DFT results

Compound; Symmetry; Method; Result
HgZnSTe; P-4m2; Stillinger-Weber (force field); "unit-cell volume 211.2 Å³; number of formula units Z 2"
rhombohedral BiCa₃O₆; R3̄, No. 148; SevenNet-l3i5 (machine-learned potential); "volume of the unit cell (hexagonal axes) 458.8 Å³; number of formula units Z 3"
epsilon-FeSi-type NiSi; -; PET-MAD-S 1.6 (machine-learned potential); "volume of the unit cell 89.34 Å³; number of atoms in the cell 8"
triclinic ordered AgAl₀.₅In₀.₅Cl₄; P1̄, No. 2; PET-OMat-S+D3(BJ) (machine-learned potential); "unit cell volume 286.3 Å³; number of atoms in the cell 12; volume per atom 23.86 Å³"
monoclinic P₂Pt₅; C2/c, No. 15; r²SCAN; "volume of the unit cell 432.9 Å³; number of formula units Z 4"
monoclinic PtS₁₀Ti₄; C2/m, No. 12; r2SCAN+rVV10; "volume of the conventional unit cell 578.8 Å³; number of atoms in the cell 30"
tetragonal Ga₄LaSr; I4̄m2, No. 119; r²SCAN; "cell volume 292.7 Å³; number of atoms in the cell 12"
monoclinic HfS₆SnZr; Cm, No. 8; rVV10; unit cell volume (Z = 2) 420.6 Å³